formula	symmetry	system	theory	result
C<sub>9</sub>H<sub>9</sub>BrN<sub>2</sub>O<sub>4</sub>	P-1	-	HSE06	theoretical smallest valence-to-conduction band separation at the same k-point 3.38 eV; theoretical band gap with SOC 3.35 eV
Rb<sub>4</sub>Ge(P<sub>2</sub>S<sub>6</sub>)<sub>2</sub>	C2/c	geometry optimized at the r²SCAN+rVV10 level	HISS	theoretical smallest valence-to-conduction band separation at the same k-point 3.67 eV
Ba<sub>4</sub>CaS<sub>5</sub>	R-3m	-	HSE06	theoretical smallest valence-to-conduction band separation at the same k-point 3.31 eV; theoretical band gap with SOC 3.01 eV
silicon ditelluride	Fdd2	-	HSE06	theoretical smallest valence-to-conduction band separation at the same k-point 1.95 eV
Ba<sub>3</sub>Ga<sub>2</sub>As<sub>4</sub>	C2/c	-	HSE06	theoretical smallest valence-to-conduction band separation at the same k-point 1.46 eV; theoretical band gap with SOC 1.39 eV
NaLaSeS	R3m	-	HSE06	theoretical smallest valence-to-conduction band separation at the same k-point 3.61 eV; theoretical band gap with SOC 3.00 eV
Ba<sub>3</sub>Ga<sub>10</sub>GeO<sub>20</sub>	C2/m	-	HSE06	theoretical smallest valence-to-conduction band separation at the same k-point 4.77 eV; theoretical band gap with SOC 4.71 eV
KTlZn2Cl8	C2/m	-	HSE06	theoretical smallest valence-to-conduction band separation at the same k-point 2.83 eV; theoretical band gap with SOC 2.79 eV; theoretical lowest direct energy gap with spin–orbit effects 2.82 eV
C<sub>7</sub>H<sub>12</sub>ClNO<sub>6</sub>	P-1	-	HSE06	theoretical smallest valence-to-conduction band separation at the same k-point 4.02 eV; theoretical band gap with SOC 4.02 eV
Bi2NiMnO6	C2/c	-	HSE06	theoretical smallest valence-to-conduction band separation at the same k-point 2.28 eV; theoretical band gap with SOC 2.12 eV
Rh<sub>4</sub>GeO<sub>8</sub>	F-43m	-	HSE06	theoretical smallest valence-to-conduction band separation at the same k-point 2.37 eV; mass density 6.77 g/cm3; energy relative to competing phases 89 meV atom⁻¹
Mn<sub>3</sub>FeNb<sub>8</sub>O<sub>24</sub>	P2	-	HSE06	theoretical smallest valence-to-conduction band separation at the same k-point 2.56 eV